When the H–Ba complex (H_i–Ba_Hf) in monoclinic HfO2 in P2_1/c, #14 is calculated with HSE06, the metastable (0/1-) thermodynamic transition level above the valence band edge is 1.32 eV, the metastable (0/1-) thermodynamic transition level below the conduction band edge is 4.37 eV, the metastable (2-/3-) thermodynamic transition level above the valence band edge is 2.46 eV and the metastable (2-/3-) thermodynamic transition level below the conduction band edge is 3.23 eV.
We ran HSE06 on Ga on Hf's site next to Y on Hf's site in HfZrO4 in Pc (an ordered alloy) (remark: some electrons of Ga_Hf–Y_Hf(-4) may be the host's own; the host may rearrange around Ga_Hf–Y_Hf(-4)) and found that its metastable (3-/4-) thermodynamic transition level above the valence band edge is 5.33 eV and its metastable (3-/4-) thermodynamic transition level below the conduction band edge is 0.25 eV.